Simulation summary

monoclinic NbPtS₃Se (space group Pm)
functional: DFT-LDA
density of electronic states g(E) within roughly 0.4 eV on either side of the Fermi level: 0.424 states/eV per atom

K2B2Se3O10 (space group Pnma)
functional: r2SCAN meta-GGA
E_f: -1.63 eV atom⁻¹

orthorhombic ordered Hf₀.₂₅Zr₀.₇₅Co (space group Pmmm)
functional: SCAN
remark: doubtful: it includes the strain energy of another functional's geometry
E_f: -0.45 eV atom⁻¹

monoclinic Cs₃La₂US₆ (space group C2/m)
functional: r2SCAN+rVV10
E(VB) − E(VB−1) in the spin channel of the valence-band maximum: 0.02 eV